First-principles data

Calculations on epsilon-Ag3Sn [Pmmn] with r2SCAN+rVV10 yield a cell volume of 147.6 Å³ and a number of formula units Z of 2.
With PET-MAD-S 1.6 (machine-learned potential), we obtain for CaPt$_{2}$Ga$_{2}$ [P4/nmm] a cell volume of 187.7 Å³ and a number of formula units Z of 2.
Calculations on U$_{4}$Al$_{2}$C$_{3}$ [P4/mmm] with PBE yield a cell volume (Z = 1) of 153.9 Å³ and a volume per atom of 17.10 Å³.
With r2SCAN+rVV10, we obtain for AgSbH$_{2}$Cl$_{8}$ [C2/m] a cell volume (24 atoms) of 560.6 Å³.